Simulation summary

hexagonal YSi$_2$, Sn in dilute solid solution by r2SCAN (remark: it replaces Si; with a chemical potential of 0.0 eV for the replaced atom) → solution energy relative to the elemental solute 1.02 eV
tetragonal LaNiCuSn$_2$ (#129) by r2SCAN → reflectivity (450 nm) 42 %, reflectivity (550 nm) 44 %, reflectivity (633 nm) 45 %, reflectivity (650 nm) 46 %
monoclinic Na$_2$YAsO$_4$ (#10) by optB86b-vdW → electron band mass 0.47 m₀
trigonal Ac$_3$CuAl$_2$O$_9$ (#164) by r2SCAN → energy above hull (E$_{hull}$) 32 meV/atom, cohesive energy 6.27 eV atom⁻¹, ρ$_{calc}$ 8.90 g/cc, heat of formation with spin-orbit effects included -3.120 eV atom⁻¹
orthorhombic GaAl$_2$Sb$_3$ (#31) by r2SCAN+rVV10 → E$_f$ -0.23 eV atom⁻¹
Sr5Rh14B10 (Fmmm), (013) surface by r2SCAN → surface energy per unit area 1.68 J/m^2
monoclinic Fr$_2$N$_2$Br (#12) by r2SCAN+rVV10 → atomic volume 30.7 Å³/atom
MgGa2Al2 (I4/mmm) by PBEsol → lowest ω$_{opt}$(Γ) (< 0 if imaginary) 48.25 1/cm
cubic Fe$_2$O$_3$ (#206), at 300 K by r2SCAN+U → frequency at which the normalised accumulated lattice thermal conductivity for 100 nm crystallites reaches 50% 88 1/cm, frequency at which the normalised accumulated lattice thermal conductivity for 100 nm crystallites reaches 90% 221 1/cm
monoclinic RbAlP (#12), +0.8% uniaxial strain along [010] by HSE06 → electron band mass 0.45 m₀
trigonal SnGe$_2$SeTe$_2$ (#164) by WC → theoretical E$_{gap}$ 0.00 eV
cubic TiV$_2$In (#225) by r2SCAN → E$_f$ -0.09 eV atom⁻¹
cubic Ho$_3$Os$_4$Si$_{13}$ (#223) by r2SCAN → average Bader charge of Ho 1.70 e, average Bader charge of Os -1.84 e, average Bader charge of Si 0.17 e
monoclinic LiTi$_2$O$_4$ (#10) by r2SCAN+U → L* (CIELAB colour) 36, a* -2, CIE b* -9, chroma C* 9
trigonal Au$_2$Zn (01-12) surface (#164) by r2SCAN → work function φ 4.69 eV
monoclinic WMo$_5$C$_3$ (#8), V$_\text{Mo}^{×}$ center (site 4 of 5), 36-atom cell by PBEsol → mean density of states in a window of roughly ±0.4 eV centred on E$_F$ 0.490 states/eV per atom